Simulation summary

formula, space group, functional, hole mass (at 16° from [011]) [m_e], hole mass (at 12° from [11−1]) [m_e], hole mass (at 12° from [101]) [m_e]
triclinic Ag₂BaSSe₃Ti, P1, r2SCAN+rVV10, 0.31, 0.52, 0.78